With r2SCAN, we obtain for Pd₂HoSi₂ (space group I4/mmm) a bulk modulus of 144 GPa.